First-principles data

thallium bismuth diselenide (R3m); PET-OMat-S (machine-learned potential); conventional cell volume (hexagonal axes, Z = 3): 373.7 Å³